crystal & space group & method & E_hull [meV atom⁻¹] & crystal binding energy relative to isolated atoms [eV/atom] & density of states at the Fermi level [per eV per atom] & unrenormalised electronic heat capacity coefficient [mJ/(mol K²)] & volumetric mass density [g/cm3] & formation energy per atom including spin-orbit coupling [eV/atom] \\
\hline
trigonal ThPa₂O₆ & P3̄m1 & r2SCAN meta-GGA & 15 & 7.91 & 0.26 & 5.58 & 10.47 & -3.949 \\